DFT results

1. AuGa (Pnma): PET-MAD-S 1.6 (machine-learned potential) volume of the conventional unit cell 142.4 Å³, number of formula units Z 4